DFT results

With r2SCAN, harmonic, we obtain for orthorhombic AlN2Sc (Pna2_1) a highest r2SCAN phonon frequency of 843 cm^-1, a r2SCAN minimum phonon frequency ω_min over cell-doubling modes (< 0 if imaginary) of 105 cm^-1, an ω_upper/ω_lower of the lowest phonon gap (r2SCAN, 1 if none) of 1.04 and a CV per unit volume at 298 K (r²SCAN, harmonic) of 2.306 MJ/(m³·K).
Calculations on CaRuO3 (Pnma) with r2SCAN, harmonic yield a highest r2SCAN phonon frequency of 616 cm^-1, a r2SCAN minimum phonon frequency ω_min over cell-doubling modes (< 0 if imaginary) of 73 cm^-1, an ω_upper/ω_lower of the lowest phonon gap (r2SCAN, 1 if none) of 1 and a CV per unit volume at 298 K (r²SCAN, harmonic) of 2.92 MJ/(m³·K).